Simulation summary

Ca2H2Te (space group P-3m1), (01-11) surface by r²SCAN => surface energy 0.27 J/m2
Co$_{2}$AgAl$_{4}$ (space group R-3m, rhombohedral), (11-20) facet, film 7.0 angstroms in thickness by EAM (force field) => surface energy 1.28 J/m2
Lu2InSi2 (space group P4/mbm), (110) surface by r²SCAN => surface energy 1.04 J/m2
Sc$_{5}$Sb$_{4}$S (space group I4/mmm, tetragonal), (1 0 0) facet, film 6.0 angstroms in thickness by HSE06 (remark: doubtful: it includes the strain energy of another functional's geometry) => surface energy 1.13 J/m2
SnI$_{2}$Cl$_{2}$ (space group C2/c, monoclinic), (3 1 -2) facet by r2SCAN+rVV10 => surface energy 0.12 J/m2
TiMo$_{3}$Ga$_{2}$C$_{2}$ (space group P3m1, trigonal), (11-20) facet, film 6.1 angstroms in thickness by PET-MAD-S 1.6 (machine-learned potential) => surface energy 2.43 J/m2
LuPtP (space group P-6m2, hexagonal), (10-11) facet by r²SCAN => surface energy 1.24 J/m2
Gd$_{2}$AgIn$_{3}$ (space group Pmm2, orthorhombic), (1 1 1) facet by r²SCAN => surface energy 0.90 J/m2
SbTe$_{2}$ (space group P-3m1, trigonal), (01-11) facet by r2SCAN+rVV10 => surface energy 0.29 J/m2
γ-CuBr, (1 1 0) facet, same orientation, cut at a different position by r2SCAN+rVV10 => surface energy 0.20 J/m2
KNaSb2Se4 (space group P1), (10-2) surface by r2SCAN+rVV10 => surface energy 0.25 J/m2
KBaBi (space group Pnma, orthorhombic), (0 1 1) facet by r2SCAN+rVV10 => surface energy 0.45 J/m2